DFT results

DFT-r2SCAN predicts that Y2Ni4GeSi3 (P-4m2) has a number of electrons in occupied 4d states per Y atom of 2.2, an Y 4d-band center vs. E_F (occupied states) of -2.91 eV, a number of electrons in occupied 3d states per Ni atom of 8.9, a Ni 3d-band center vs. E_F (occupied states) of -2.38 eV, a number of electrons in occupied 4s states per Ge atom of 1.4 and a Ge 4s-band center vs. E_F (occupied states) of -9.55 eV.
DFT-r2SCAN gives the La-Mg-In compound La2MgIn8 (P4/mmm) a number of electrons in occupied 5d states per La atom of 2.5, a La 5d-band center vs. E_F (occupied states) of -2.23 eV, a number of electrons in occupied 4f states per La atom of 0.1, a La 4f-band center vs. E_F (occupied states) of -1.13 eV, a number of electrons in occupied 5s states per In atom of 1.2 and an In 5s-band center vs. E_F (occupied states) of -5.19 eV.
r²SCAN+U predicts that Rb2CaNiF6 (rubidium calcium nickel fluoride) (Fm-3m) has a number of electrons in occupied 4p states per Rb atom of 6.0, a rubidium 4p band centre (filled states only, valence band top at zero) of -8.02 eV, a number of electrons in occupied 3d states per Ni atom of 8.1, a nickel 3d band centre (filled states only, valence band top at zero) of -1.34 eV, a number of electrons in occupied 2p states per F atom of 5.8 and a fluorine 2p band centre (filled states only, valence band top at zero) of -2.31 eV.
DFT-r2SCAN gives the Nb-Mo-Rh compound Nb3Mo2Rh (P4/mmm) a number of electrons in occupied 4d states per Nb atom of 4.1, a Nb 4d-band center vs. E_F (occupied states) of -2.53 eV, a number of electrons in occupied 4d states per Mo atom of 5.3, a Mo 4d-band center vs. E_F (occupied states) of -2.18 eV, a number of electrons in occupied 4d states per Rh atom of 8.2 and a Rh 4d-band center vs. E_F (occupied states) of -3.30 eV.
DFT-r2SCAN predicts that the Sc-Fe-Al compound ScFeAl4 (Pmma) has a number of electrons in occupied 3d states per Sc atom of 1.9, a Sc 3d-band center vs. E_F (occupied states) of -1.88 eV, a number of electrons in occupied 3d states per Fe atom of 7.2, a Fe 3d-band center vs. E_F (occupied states) of -1.78 eV, a number of electrons in occupied 3p states per Al atom of 2.3 and an Al 3p-band center vs. E_F (occupied states) of -3.60 eV.
DFT-r2SCAN gives Tl2Ti3O7 (thallium titanium oxide) (P21/m) a number of electrons in occupied 6s states per Tl atom of 1.8, a thallium 6s band centre (filled states only, valence band top at zero) of -2.99 eV, a number of electrons in occupied 6p states per Tl atom of 0.6, a thallium 6p band centre (filled states only, valence band top at zero) of -2.73 eV, a number of electrons in occupied 3d states per Ti atom of 2.0 and a titanium 3d band centre (filled states only, valence band top at zero) of -3.16 eV.
r²SCAN+rVV10 gives KErSnI6 (potassium erbium tin iodide) (P312) a number of electrons in occupied 5p states per I atom of 5.4 and an iodine 5p band centre (filled states only, valence band top at zero) of -1.79 eV.
DFT-r2SCAN predicts that double perovskite calcium magnesium tungstate has a number of electrons in occupied 5d states per W atom of 3.1, a tungsten 5d band centre (filled states only, valence band top at zero) of -3.92 eV, a number of electrons in occupied 2p states per O atom of 5.1 and an oxygen 2p band centre (filled states only, valence band top at zero) of -1.80 eV.
DFT-r2SCAN gives the Ba-Ca-Pd-Ga compound BaCaPd2Ga2 (P-3m1) a number of electrons in occupied 4p states per Ga atom of 2.4 and a Ga 4p-band center vs. E_F (occupied states) of -2.12 eV.
DFT-r2SCAN predicts that Y2Zn3Ge (Fmmm) has a number of electrons in occupied 4p states per Ge atom of 3.6 and a Ge 4p-band center vs. E_F (occupied states) of -2.76 eV.
r²SCAN+rVV10 predicts that Rb2LiBaBr5 (rubidium lithium barium bromide) (Cmc21) has a number of electrons in occupied 4p states per Rb atom of 6.0, a rubidium 4p band centre (filled states only, valence band top at zero) of -8.85 eV, a number of electrons in occupied 5p states per Ba atom of 6.0, a barium 5p band centre (filled states only, valence band top at zero) of -11.19 eV, a number of electrons in occupied 4p states per Br atom of 5.8 and a bromine 4p band centre (filled states only, valence band top at zero) of -0.90 eV.
DFT-r2SCAN gives the Ho-Ga compound HoGa6 (P4/nbm) a number of electrons in occupied 5d states per Ho atom of 2.2, a Ho 5d-band center vs. E_F (occupied states) of -2.65 eV, a number of electrons in occupied 4s states per Ga atom of 1.0, a Ga 4s-band center vs. E_F (occupied states) of -6.55 eV, a number of electrons in occupied 4p states per Ga atom of 2.0 and a Ga 4p-band center vs. E_F (occupied states) of -3.94 eV.
r²SCAN+rVV10 predicts that Cd5TeS4 (I-4m2) has a number of electrons in occupied 4d states per Cd atom of 10, a cadmium 4d band centre (filled states only, valence band top at zero) of -8.18 eV, a number of electrons in occupied 5s states per Te atom of 1.9, a tellurium 5s band centre (filled states only, valence band top at zero) of -10.65 eV, a number of electrons in occupied 5p states per Te atom of 5.1 and a tellurium 5p band centre (filled states only, valence band top at zero) of -1.82 eV.
DFT-r2SCAN gives BaSnO2 (barium tin oxide) (P21/c) a number of electrons in occupied 2p states per O atom of 5.1 and an oxygen 2p band centre (filled states only, valence band top at zero) of -3.06 eV.
r²SCAN+rVV10 predicts that C6H18F4O2P2Si (P21/c) has a number of electrons in occupied 3p states per P atom of 2.0, a phosphorus 3p band centre (filled states only, valence band top at zero) of -5.07 eV, a number of electrons in occupied 2p states per O atom of 5.0, an oxygen 2p band centre (filled states only, valence band top at zero) of -2.33 eV, a number of electrons in occupied 2p states per F atom of 5.7 and a fluorine 2p band centre (filled states only, valence band top at zero) of -2.27 eV.
DFT-r2SCAN gives La2Cu7Al (P-4m2) a number of electrons in occupied 3p states per Al atom of 2.5 and an Al 3p-band center vs. E_F (occupied states) of -2.69 eV.